DFT results

Within r2SCAN0, cesium hexafluorohafnate (P3̄m1) is found to have a magnetic moment of 0.00 μB per formula unit.
La₂Co₃Ge₅ (Ibam) was studied in PBE, where its magnetic moment equals 0.74 μB per formula unit.
BaFeGaO₄ (P321) was studied in r2SCAN+U, where its magnetic moment equals 0.00 μB per formula unit.
MoPt2-type VPt₂ (Immm) was studied in PBE0 (remark: in its own antiferromagnetic order), where its magnetic moment equals 0.00 μB per formula unit.